Computed values

Q: What does DFT (PBEsol) give for Cs2HfCl6 in Fm-3m?
A: The unit cell volume (36 atoms) is 1103 Å³.

Q: What does GFN1-xTB (tight binding) give for zinc blende beryllium telluride?
A: The unit cell volume (8 atoms) is 171.4 Å³.

Q: What does DFT (PBE) give for orthorhombic AuC2MoV in Pnnm?
A: The unit cell volume is 232.6 Å³, the number of formula units Z is 4 and the volume per atom is 11.63 Å³.

Q: What does MACE-MPA-0 (machine-learned potential) give for Ca2Ta2O7 in Fd-3m?
A: The unit cell volume is 1176 Å³ and the number of formula units Z is 8.

Q: What does SCAN give for cubic Ag2HfIn in F-43m?
A: The unit cell volume (16 atoms) is 302.0 Å³.

Q: What does r²SCAN+rVV10 give for tetragonal barium trisulfide (BaS3) in P-42_1m?
A: The unit cell volume (8 atoms) is 196.6 Å³.

Task: estimate the r²SCAN+D4 result for GeH2Br2 in C2/c.
Answer: unit cell volume 480.4 Å³ and number of atoms in the cell 20

Task: estimate the r2SCAN meta-GGA result for FeNi4Zn3 in P4/mmm.
Answer: unit cell volume (Z = 1) 92.32 Å³

Task: estimate the EAM (force field) result for CuAl2-type Ta2Ni in I4/mcm.
Answer: unit cell volume (Z = 4) 185.2 Å³ and volume per atom 15.43 Å³

Q: What does SevenNet-l3i5 (machine-learned potential) give for rhombohedral Fe3Mn5 in R32?
A: The unit cell volume (hexagonal axes, Z = 3) is 263.6 Å³.

Q: What does PET-OMat-S (machine-learned potential) give for Hg2Mg2SeTe3 in P3m1?
A: The unit cell volume is 273.4 Å³ and the number of formula units Z is 1.

Q: What does r2SCAN meta-GGA give for orthorhombic Al3Cu2RhScZr2 in Amm2?
A: The unit cell volume (Z = 2) is 302.6 Å³.